Crystal & Symmetry & Theory & Result \\
\hline
Lu4SO7 & Cm & DFT-PBEsol & cell volume V (24 atoms) 314.6 Å³; volume per atom 13.11 Å³ \\
BiRh$_2$Nb$_2$Sb & P$\bar{4}$m2, No. 115 & DFT-HSE06 & conventional cell volume 120.5 Å³; number of atoms in the cell 6 \\
epsilon-FeSi-type nickel monosilicide & - & DFT-PBEsol & conventional cell volume 89.22 Å³; number of atoms in the cell 8 \\
AuK$_5$P$_2$ & R$\bar{3}$m, No. 166 & DFT-HSE06 & unit-cell volume (hexagonal axes) 731.7 Å³; number of atoms in the cell 24 \\
Er$_3$S$_4$ & Cmmm, No. 65 & DFT-r2SCAN & unit-cell volume 322.4 Å³; number of formula units Z 2; volume per atom 23.03 Å³ \\
Mo$_3$NaTe$_3$ & P6$_3$/m, No. 176 & r2SCAN+rVV10 & volume of the unit cell (Z = 2) 340.9 Å³; volume per atom 24.35 Å³ \\
LiGeBiSe$_3$ & P3m1, No. 156 & DFT (LDA) & unit cell volume 134.6 Å³; number of formula units Z 1; volume per atom 22.44 Å³ \\
PbCdS$_2$ & P$\bar{4}$m2, No. 115 & MACE-MPA-0 (machine-learned potential) & unit-cell volume (Z = 1) 123.7 Å³ \\
Zn$_2$SSe & Pmn2$_1$, No. 31 & Stillinger-Weber (force field) & unit-cell volume 343.0 Å³; number of atoms in the cell 16; volume per atom 21.44 Å³ \\
CsCaPd2H4 & P4/mmm & DFT-r2SCAN & conventional cell volume 116.9 Å³; number of atoms in the cell 8; volume per atom 14.61 Å³ \\
Ca$_{10}$N$_4$Se$_3$S & P1, No. 1 & r2SCAN+D4 & cell volume V 384.0 Å³; number of formula units Z 1 \\
scandium chromite & R3c, No. 161 & DFT-PBE & cell volume V (hexagonal axes, Z = 6) 322.6 Å³ \\
SnAuSc & P$\bar{6}$m2, No. 187 & DFT-PBEsol & unit cell volume 60.43 Å³; number of formula units Z 1; volume per atom 20.14 Å³ \\
HfNbS$_4$ & P$\bar{6}$m2, No. 187 & DFT (LDA) & unit cell volume (6 atoms) 115.4 Å³ \\
Sn$_8$Pb$_2$Se$_5$Te$_5$ & Cm, No. 8 & DFT (LDA) & cell volume 1144 Å³; number of formula units Z 2 \\
LiNiO6I & P312 & PW91 & unit cell volume (9 atoms) 104.7 Å³ \\